Crystal	Space group	System	Functional	Remark	Result
In3NPSb	Cm, #8	neutral phosphorus-on-nitrogen antisite (site 2 of 2), simulation box of 36 atoms	DFT (r2SCAN)	-	electronic density of states near the Fermi level (within about 0.4 eV) 0.112 states/eV per atom
AgBSe2	C2/m, #12	-	r2SCAN+rVV10	-	electron effective mass m_e* at 23° from c 0.24 m_0; m_e* along b 0.35 m_0; effective mass of electrons at an angle of 16° to [101] 1.5 m_0
KPO2NH	R-3	-	DFT (r2SCAN)	-	average Bader volume of K 19.5 Å3; average Bader volume of P 3.3 Å3; average Bader volume of O 18.4 Å3; average Bader volume of N 15.7 Å3; average Bader volume of H 2.5 Å3
zinc germanium nitride	P2_1/c, #14	-	DFT (r2SCAN)	-	r.m.s. amplitude of vibration of zinc parallel to the a axis at 298 K 0.075 Å; rms vibrational amplitude of Zn in the b direction at 298 K 0.074 Å; Zn c-axis RMS displacement at 298 K 0.072 Å; r.m.s. amplitude of vibration of germanium parallel to the a axis at 298 K 0.060 Å; rms vibrational amplitude of Ge in the b direction at 298 K 0.058 Å; Ge c-axis RMS displacement at 298 K 0.055 Å
P63/mmc Mg(0001) on P4/nmm Ba2OTe(001)	-	-	r2SCAN+rVV10	-	shortest interatomic distance across the interface 2.98 Å; interfacial dipole shift 1.01 eV
CaAg2Au intermetallic	Cmcm, #63	-	DFT (r2SCAN)	-	density of electronic states at ε_F 0.32 per eV per atom
chalcopyrite zinc tin nitride	-	tin-on-zinc antisite	DD-RSH-CAM	further charges may be stable	E(2+/+) - E_VBM 1.22 eV; E_CBM - E(2+/+) 0.03 eV; E(+/0) - E_VBM 1.25 eV; E_CBM - E(+/0) 0.00 eV
Mn5PdS8	F-43m	-	DFT (r2SCAN)	-	magnetic moment per atom 0.64 μB per atom
BaAg2Zn	R-3m	-	DFT (r2SCAN)	-	bare intraband plasma frequency ħω_p 5.03 eV; lowest of the three principal unscreened plasma energies 3.10 eV; lowest plasmon energy ħω_pl 7.49 eV; −ε′/ε″ (633 nm) 1.3; solar-weighted absorptance of an optically thick sample 31 %; daylight transmission at 10 nm thickness 49 %
Si3N4(10-10) (P31c) covered by CsH(110) (Fm-3m)	-	-	r2SCAN+rVV10	-	ideal work of separation 2.16 J/m^2; shortest interatomic distance across the interface 1.50 Å; interfacial dipole shift -3.05 eV
C5H9LiO2	P2_1/c, #14	-	r2SCAN+rVV10 shifted to the HSE06 gap	-	n(589 nm) at 43° from the a axis 1.51; refractive index (589 nm, 37° from c) 1.55; refractive index n_b at 589 nm 1.58
Ag6Cu6Sb4SeS12	I-43m, #217	-	DFT (r2SCAN)	-	Ag 4d electron count per atom (filled states) 9.8; Ag 4d-band center vs. E_F (occupied states) -3.85 eV; Cu 3d electron count per atom (filled states) 9.7; Cu 3d-band center vs. E_F (occupied states) -2.04 eV; Sb 5s electron count per atom (filled states) 1.8; Sb 5s-band center vs. E_F (occupied states) -9.06 eV